r²SCAN+rVV10 run on monoclinic CoAlCl6 in C2, no. 5 finished: conventional cell volume = 336.4 Å³, number of atoms in the cell = 16, volume per atom = 21.03 Å³
r²SCAN+rVV10 run on tetragonal PbZrO4 in I41/a, no. 88 finished: conventional cell volume = 289.2 Å³, number of formula units Z = 4
PBE run on LaMnCu5 in Pnma finished: conventional cell volume = 443.2 Å³, number of formula units Z = 4
HSEsol run on NiAs-type NbS finished: conventional cell volume (4 atoms) = 59.57 Å³